Simulation summary

Q: What does r2SCAN with HSE06 band edges give for Ru on Al's site in wurtzite AlN [P63mc]?
A: The triple donor level (3+/2+) above Ev is 0.32 eV, the triple donor level (3+/2+) below Ec is 5.28 eV, the double donor level (2+/+) above Ev is 1.10 eV, the double donor level (2+/+) below Ec is 4.50 eV, the donor level (+/0) above Ev is 2.96 eV and the donor level (+/0) below Ec is 2.64 eV.